Simulation summary

rhombohedral LaAlSb2S6 (R3m, #160) was studied in rVV10, where its unit-cell volume (hexagonal axes, Z = 3) equals 740.5 Å³.
Within r²SCAN, trigonal ordered Hf1.5Zr1.5Mo2N3S4Br3 (P3, #143) is found to have a unit-cell volume (30 atoms) of 594.9 Å³ and a volume per atom of 19.83 Å³.
orthorhombic ZnGeN2 (Pmn21, #31) was studied in GGA-PBEsol, where its unit-cell volume equals 92.49 Å³ and its number of formula units Z equals 2.
Within HSE, Zr4AgAl3 (I4/mmm) is found to have a unit-cell volume of 309.1 Å³ and a number of formula units Z of 2.